DFT results

C4 O3 Zr8 [#12] by phonons alone in r2SCAN, at 300 K => mean free path of conduction electrons at 300 K with the r2SCAN meta-GGA 4.5 nm
Ag5 Cd5 Sr2 [#65] by phonons alone in r2SCAN, at 300 K => mean free path of conduction electrons at 300 K with the r2SCAN meta-GGA 10.4 nm
Al1 Cu6 Zn6 [#139] by phonons alone in r2SCAN, at 300 K => mean free path of conduction electrons at 300 K with the r2SCAN meta-GGA 17.6 nm
Ca1 Pr2 Si2 [#127] by phonons alone in r2SCAN, at 300 K => mean free path of conduction electrons at 300 K with the r2SCAN meta-GGA 7.2 nm